Calculated properties

## BaSrBr2I2 (space group Imma)
PET-OMat-S (machine-learned potential) results
remark: doubtful: the cell and its end members may not have kept one structure
formation energy referenced to the P4/nmm phases of BaBrI and SrBrI: 4.995 meV/atom

## Hf4TiCu (space group P4/mmm)
DFT (r2SCAN) results
density of states at the Fermi energy: 0.79 per eV per atom

## Ti8Ga4CN3 (space group P-3m1)
DFT (r2SCAN) results
real permittivity ε′ at 633 nm: 7.0
ε_2 at 633 nm: 22

## Sc3OsAl3Si2 (space group P-62m), Mössbauer hyperfine parameters of 189Os
DFT (r2SCAN) results
Os isomer shift relative to a ¹⁸⁹Ir source: -0.50 mm/s

## CaYRh2 (space group P4/mmm), neutral Ca monovacancy (V_Ca), 32 atoms per supercell
r2SCAN+rVV10 results
average DOS within approximately ±0.4 eV of the Fermi level: 0.452 states/eV per atom

## Bi2Nb3Te5 (space group R3m)
perturbation theory (r2SCAN) results
AMSET input high-frequency relative permittivity: 24.6

## Ba10Sr5O13Br2 (space group C2/m), close pair
DFT (r2SCAN) results
calculated largest spacing between adjacent energy levels near the Fermi level: 2.840 eV
calculated energy separation between the highest filled and lowest empty states: 0.000 eV

## CuHg2GaS4 (space group I-4), Ga-on-Cu antisite defect (Ga_Cu), under the most favorable growth conditions for the defect
r2SCAN with HSE06 band edges results
remark: further charges may be stable
energy of formation for net charge +2 with the electron chemical potential at the VBM: -1.06 eV
energy of formation for net charge +1 with the electron chemical potential at the VBM: -0.10 eV
energy of formation for net charge 0 with the electron chemical potential at the VBM: 0.87 eV